DFT results

At the r2SCAN, with independent particles level, Mg8Ru5Os3B32 (Pm, #6) (gap: HSE06, wavelength: 193, period: 100, width: 30, height: 150) shows a refractive index n of the film at 193 nm of 2.01 and a film extinction coefficient at 193 nm of 1.87.
At the r2SCAN with the gap of VASP's G₀W₀@r2SCAN, with independent particles level, MnBO3 (C2/c, #15) (gap: G0W0, wavelength: 193, period: 100, width: 30, height: 150) shows a refractive index n of the film at 193 nm of 2.12 and a film extinction coefficient at 193 nm of 1.00.